First-principles data

[PET-OMat-S (machine-learned potential)] PbSn₄Te₅ (space group C2/m), Va_Sn⁰ defect (site 1 of 2), 30-atom cell, from the pure elements: defect formation energy = 0.5 eV
[AM05] MgZn₆Se₅Te₂ (space group R3m), Va_Zn⁰ defect (site 2 of 6), 42-atom cell, from the pure elements (remark: doubtful: it includes the strain energy of another functional's geometry): defect formation energy = 1.7 eV
[DFT-r2SCAN] fluorite-type PtIn₂, Va_Pt⁰ defect, Pt-rich: defect formation energy = 2.1 eV